| compound | space group | method | result |
|---|---|---|---|
| CaTe2O5 | P21/c | HSE06+D3 | unit cell volume (32 atoms) 516.8 Å³ |
| Cu4Co5O9 | Cm | r²SCAN+U | unit-cell volume (36 atoms) 353.9 Å³ |
| Ba23Sr8ScO32 | P4/mmm | r²SCAN0 | unit cell volume (64 atoms) 1258 Å³ |
| KNbO3 | P4mm | MACE-MPA-0 (machine-learned potential) | volume of the conventional unit cell (5 atoms) 68.71 Å³ |
| InGaSb2 | I-42d | HSE06 hybrid DFT | volume of the unit cell 509.0 Å³; number of formula units Z 4 |
| NaBaAg | P-6m2 | r2SCAN meta-GGA | unit cell volume (Z = 1) 106.4 Å³; volume per atom 35.47 Å³ |
| SrFeO3 | C2/m | r²SCAN+U | conventional cell volume 708.0 Å³; number of formula units Z 12 |
| KRbCa2As2 | P4mm | PBEsol+D3(BJ) | unit cell volume (6 atoms) 187.7 Å³ |